With DFT-r2SCAN, we obtain for La2Zn15Al2 (#166) a G of 63.7 GPa, a modulus of elasticity in tension of 154 GPa, a Poisson's ratio ν of 0.21, a D_calc of 6.99 g/cm3, a bulk modulus of elasticity of 88.4 GPa and a universal anisotropy of 0.01.